| Crystal | Functional | Remark | low-frequency dielectric constant |
|---|---|---|---|
| amorphous Ge42S24Te22Se12 | DFT (r2SCAN) | a learned potential made the glass | 16.411 |
| non-crystalline Al₀.₃₃Si₀.₃₁Hf₀.₂₄Mg₀.₁₂O₁.₇₁₅ | DFT (r2SCAN) | a learned potential made the glass | 9.478 |